r²SCAN run on TiPd4Sn in C2/m finished: ħω_p (intraband, unscreened) = 3.52 eV, smallest principal value of unscreened ħω_p = 2.97 eV, absorptance averaged over the solar spectrum in the opaque limit = 41 %, fraction of daylight transmitted by a 10-nm-thick film = 17 %, bandwidth of hyperbolic dispersion = 0.00 eV, average interband ε₂ between 800 and 2500 nm = 36
r²SCAN+rVV10 run on monoclinic Y6SnSi2Te3 in C2/m, No. 12 finished: ħω_p (intraband, unscreened) = 1.82 eV, smallest principal value of unscreened ħω_p = 1.70 eV, lowest volume plasmon energy E_p = 15.05 eV, absorptance averaged over the solar spectrum in the opaque limit = 60 %, fraction of daylight transmitted by a 10-nm-thick film = 41 %, bandwidth of hyperbolic dispersion = 0.00 eV
r²SCAN run on CaCu8P4 in I4/m finished: ħω_p (intraband, unscreened) = 3.52 eV, smallest principal value of unscreened ħω_p = 2.82 eV, lowest volume plasmon energy E_p = 16.75 eV, absorptance averaged over the solar spectrum in the opaque limit = 53 %, fraction of daylight transmitted by a 10-nm-thick film = 30 %, bandwidth of hyperbolic dispersion = 0.00 eV
r²SCAN run on orthorhombic PtCu8Au2 in Immm, No. 71 finished: ħω_p (intraband, unscreened) = 6.37 eV, smallest principal value of unscreened ħω_p = 6.09 eV, plasmonic quality factor −ε_1/ε_2 at 633 nm = 0.74, absorptance averaged over the solar spectrum in the opaque limit = 28 %, fraction of daylight transmitted by a 10-nm-thick film = 31 %, bandwidth of hyperbolic dispersion = 0.00 eV
r²SCAN run on tetragonal Sc6FeCo in I4/mmm, No. 139 finished: ħω_p (intraband, unscreened) = 2.59 eV, smallest principal value of unscreened ħω_p = 2.30 eV, lowest volume plasmon energy E_p = 13.07 eV, absorptance averaged over the solar spectrum in the opaque limit = 47 %, fraction of daylight transmitted by a 10-nm-thick film = 30 %, bandwidth of hyperbolic dispersion = 0.00 eV
r²SCAN run on Ce3Sn in Pm-3m finished: ħω_p (intraband, unscreened) = 2.68 eV, lowest volume plasmon energy E_p = 10.76 eV, plasmonic quality factor −ε_1/ε_2 at 633 nm = 0.07, absorptance averaged over the solar spectrum in the opaque limit = 40 %, fraction of daylight transmitted by a 10-nm-thick film = 21 %, average interband ε₂ between 800 and 2500 nm = 47
r²SCAN run on cubic CrFe7 in Fm-3m, No. 225 finished: ħω_p (intraband, unscreened) = 3.60 eV, lowest volume plasmon energy E_p = 11.97 eV, plasmonic quality factor −ε_1/ε_2 at 633 nm = 0.19, absorptance averaged over the solar spectrum in the opaque limit = 34 %, fraction of daylight transmitted by a 10-nm-thick film = 19 %, average interband ε₂ between 800 and 2500 nm = 66
r²SCAN+rVV10 run on monoclinic La6RuIr2Br3 in C2/m, No. 12 finished: ħω_p (intraband, unscreened) = 2.44 eV, smallest principal value of unscreened ħω_p = 0.78 eV, lowest volume plasmon energy E_p = 10.37 eV, absorptance averaged over the solar spectrum in the opaque limit = 60 %, fraction of daylight transmitted by a 10-nm-thick film = 46 %, bandwidth of hyperbolic dispersion = 0.06 eV
r²SCAN run on monoclinic CaIrInGa in C2/m, No. 12 finished: ħω_p (intraband, unscreened) = 4.46 eV, smallest principal value of unscreened ħω_p = 2.82 eV, lowest volume plasmon energy E_p = 13.67 eV, plasmonic quality factor −ε_1/ε_2 at 633 nm = 0.09, absorptance averaged over the solar spectrum in the opaque limit = 42 %, fraction of daylight transmitted by a 10-nm-thick film = 32 %
r²SCAN run on Pt9In2Bi in P4/mmm finished: ħω_p (intraband, unscreened) = 2.43 eV, smallest principal value of unscreened ħω_p = 2.17 eV, lowest volume plasmon energy E_p = 21.93 eV, plasmonic quality factor −ε_1/ε_2 at 633 nm = 0.02, absorptance averaged over the solar spectrum in the opaque limit = 38 %, fraction of daylight transmitted by a 10-nm-thick film = 13 %
r²SCAN run on hexagonal Ca2TiIr3 in P63/mmc, No. 194 finished: ħω_p (intraband, unscreened) = 3.85 eV, smallest principal value of unscreened ħω_p = 3.57 eV, lowest volume plasmon energy E_p = 11.75 eV, absorptance averaged over the solar spectrum in the opaque limit = 42 %, fraction of daylight transmitted by a 10-nm-thick film = 22 %, bandwidth of hyperbolic dispersion = 0.00 eV
r²SCAN run on monoclinic Ir2Zn3 in C2/m, No. 12 finished: ħω_p (intraband, unscreened) = 4.43 eV, smallest principal value of unscreened ħω_p = 3.84 eV, lowest volume plasmon energy E_p = 16.52 eV, plasmonic quality factor −ε_1/ε_2 at 633 nm = 0.06, absorptance averaged over the solar spectrum in the opaque limit = 40 %, fraction of daylight transmitted by a 10-nm-thick film = 19 %
r²SCAN run on tetragonal YCoNiB2 in I-4m2, No. 119 finished: ħω_p (intraband, unscreened) = 4.50 eV, smallest principal value of unscreened ħω_p = 4.17 eV, lowest volume plasmon energy E_p = 14.21 eV, absorptance averaged over the solar spectrum in the opaque limit = 46 %, fraction of daylight transmitted by a 10-nm-thick film = 32 %, bandwidth of hyperbolic dispersion = 0.00 eV
r²SCAN run on La2Pd5Au12 in R-3m finished: ħω_p (intraband, unscreened) = 4.15 eV, smallest principal value of unscreened ħω_p = 3.85 eV, plasmonic quality factor −ε_1/ε_2 at 633 nm = 0.10, absorptance averaged over the solar spectrum in the opaque limit = 40 %, fraction of daylight transmitted by a 10-nm-thick film = 24 %, bandwidth of hyperbolic dispersion = 0.00 eV
r²SCAN run on orthorhombic Hf2ZrP in Cmcm, No. 63 finished: ħω_p (intraband, unscreened) = 3.26 eV, smallest principal value of unscreened ħω_p = 2.33 eV, lowest volume plasmon energy E_p = 18.84 eV, absorptance averaged over the solar spectrum in the opaque limit = 46 %, fraction of daylight transmitted by a 10-nm-thick film = 23 %, bandwidth of hyperbolic dispersion = 0.00 eV
r²SCAN run on tetragonal Sc4FePt3 in P4/mmm, No. 123 finished: ħω_p (intraband, unscreened) = 5.94 eV, smallest principal value of unscreened ħω_p = 4.76 eV, lowest volume plasmon energy E_p = 12.53 eV, plasmonic quality factor −ε_1/ε_2 at 633 nm = 0.55, absorptance averaged over the solar spectrum in the opaque limit = 38 %, fraction of daylight transmitted by a 10-nm-thick film = 39 %
r²SCAN run on trigonal FeZnSb2 in P-3m1, No. 164 finished: ħω_p (intraband, unscreened) = 3.91 eV, lowest volume plasmon energy E_p = 15.94 eV, plasmonic quality factor −ε_1/ε_2 at 633 nm = 0.09, absorptance averaged over the solar spectrum in the opaque limit = 39 %, fraction of daylight transmitted by a 10-nm-thick film = 18 %, average interband ε₂ between 800 and 2500 nm = 40
r²SCAN run on tetragonal MgPd9Sn2 in P4/mmm, No. 123 finished: ħω_p (intraband, unscreened) = 3.75 eV, smallest principal value of unscreened ħω_p = 3.59 eV, plasmonic quality factor −ε_1/ε_2 at 633 nm = 0.26, absorptance averaged over the solar spectrum in the opaque limit = 36 %, fraction of daylight transmitted by a 10-nm-thick film = 17 %, bandwidth of hyperbolic dispersion = 0.00 eV
r²SCAN run on monoclinic La2Cu7Al3 in P2/m, No. 10 finished: ħω_p (intraband, unscreened) = 4.40 eV, smallest principal value of unscreened ħω_p = 3.91 eV, lowest volume plasmon energy E_p = 13.00 eV, plasmonic quality factor −ε_1/ε_2 at 633 nm = 0.45, absorptance averaged over the solar spectrum in the opaque limit = 36 %, fraction of daylight transmitted by a 10-nm-thick film = 34 %
r²SCAN run on Fe3Ni3Rh2 in Pmmm finished: ħω_p (intraband, unscreened) = 5.69 eV, smallest principal value of unscreened ħω_p = 5.56 eV, plasmonic quality factor −ε_1/ε_2 at 633 nm = 0.14, absorptance averaged over the solar spectrum in the opaque limit = 34 %, fraction of daylight transmitted by a 10-nm-thick film = 14 %, bandwidth of hyperbolic dispersion = 0.00 eV
r²SCAN run on tetragonal Y2Cu4AlGe3 in P-4m2, No. 115 finished: ħω_p (intraband, unscreened) = 4.49 eV, smallest principal value of unscreened ħω_p = 3.85 eV, lowest volume plasmon energy E_p = 15.64 eV, absorptance averaged over the solar spectrum in the opaque limit = 44 %, fraction of daylight transmitted by a 10-nm-thick film = 24 %, bandwidth of hyperbolic dispersion = 0.00 eV
r²SCAN+rVV10 run on BaMo3Te3 in P63/m finished: ħω_p (intraband, unscreened) = 2.43 eV, smallest principal value of unscreened ħω_p = 0.82 eV, lowest volume plasmon energy E_p = 1.12 eV, energy width of the transparent range above the plasmon = 0.00 eV, absorptance averaged over the solar spectrum in the opaque limit = 61 %, fraction of daylight transmitted by a 10-nm-thick film = 32 %
r²SCAN run on tetragonal La2Au3Al4Si in P-4m2, No. 115 finished: ħω_p (intraband, unscreened) = 4.29 eV, smallest principal value of unscreened ħω_p = 2.98 eV, lowest volume plasmon energy E_p = 12.80 eV, absorptance averaged over the solar spectrum in the opaque limit = 40 %, fraction of daylight transmitted by a 10-nm-thick film = 23 %, bandwidth of hyperbolic dispersion = 0.00 eV
r²SCAN run on BaSr2Mg3 in P4/mmm finished: ħω_p (intraband, unscreened) = 3.80 eV, smallest principal value of unscreened ħω_p = 3.47 eV, lowest volume plasmon energy E_p = 7.92 eV, plasmonic quality factor −ε_1/ε_2 at 633 nm = 0.25, absorptance averaged over the solar spectrum in the opaque limit = 37 %, fraction of daylight transmitted by a 10-nm-thick film = 35 %